Simulation summary

orthorhombic MgPtSi (Pnma) by r2SCAN -> orientation-averaged linear expansion coefficient α(300 K) 13.7 10⁻⁶/K, mean linear CTE at 300 K (full QHA) 15.2 10⁻⁶/K, electronic thermal expansion coefficient αel 0.1 10⁻⁶/K, average Gruneisen parameter at 300 K 2.18, rate of pressure rise with temperature at constant volume at 300 K 5.1 MPa/K, ZPE-induced relative change in equilibrium volume 0.60 % of volume
pre-perovskite O₃PbTi, Nb substitutional on Ti by r2SCAN with HSE06 band edges -> free-to-bound emission linewidth at 300 K (hole capture in charge state 0) 0.49 eV
Sc3Mg2Pt3 (P63/mcm) by r2SCAN -> elongation of the Wulff shape 1, flatness of the Wulff construction 1.17, area fraction of the dominant facet family in the Wulff shape 34 %, Wulff-shape surface energy Σγ_hkl A_hkl/ΣA_hkl 1.29 J/m², formation energy of a 5-nanometer particle -0.854 eV per atom, ECS sphericity 0.96
trigonal BaMg₂P₂ (P3̄m1), (101̄2) facet by r2SCAN -> surface formation energy 0.72 J/m²